DFT results

Compound; Symmetry; System; Theory; Change in total magnetic moment [μB]
trirutile-type nickel tantalate; -; V(O)^{×}, 8j, frac. coords. 0.3 0.3 0.33, μ_O at the O-rich limit; r2SCAN+U; 0.0
GeSe2; Ibam; neutral Ge vacancy, Ge-rich; r2SCAN+rVV10; 0.0